DFT results

| compound | space group | theory | result |
|---|---|---|---|
| tetragonal CaPt2Si2 | P4/nmm | r²SCAN | unit-cell volume 173.7 Å³; number of formula units Z 2 |
| orthorhombic AlAsGa4P4 | Imm2 | HSE | unit-cell volume (20 atoms) 416.5 Å³ |
| monoclinic AgBO4Zn2 | Pc | r²SCANh | unit-cell volume 168.5 Å³; number of atoms in the cell 16 |
| rhombohedral GaIn3N4 | R3m | GGA-PBEsol | unit-cell volume (hexagonal axes, 24 atoms) 347.0 Å³ |